First-principles data

Within the study of a defect (r2SCAN, against HSE06's band edges), palladium replacing gallium (Pd(Ga)) in Ga7BN8 [#8] is found to have a defect formation energy for a midgap Fermi level, minimized over the allowed atomic chemical potentials of 5.41 eV.
Ta on Ti's site in TiSi2O6 [C2/c] was studied in the study of a defect (r2SCAN, against HSE06's band edges, with one trapped carrier's self-interaction removed), where its defect formation energy for a midgap Fermi level, minimized over the allowed atomic chemical potentials equals -0.96 eV.